DFT results

derived from Berry phases for the Born charges (r2SCAN+U) gives fresnoite-type Tl2V3O8 a maximum principal-axis Born charge Z* for V of 4.40 e.